| Formula | Space group | Method | Unit cell volume [Å³] | Number of formula units Z |
|---|---|---|---|---|
| orthorhombic Ba2AuGe3 | Fmmm | r2SCAN meta-GGA | 1338 | 8 |